{"compound": "Ba2RuInO6", "space_group": "Fm-3m", "system": "+1% biaxial strain in the (111) plane", "method": "HSE06", "remark": "not the ground state", "lattice constant a [Å]": 8.222, "density [g/cm³]": 7.010, "mean distance to the nearest neighbour [Å]": 2.158, "shortest distance from In to its first shell of neighbours [Å]": 2.160, "longest distance from In to its first shell of neighbours [Å]": 2.160, "strain normal to the (111) plane [%]": -0.721}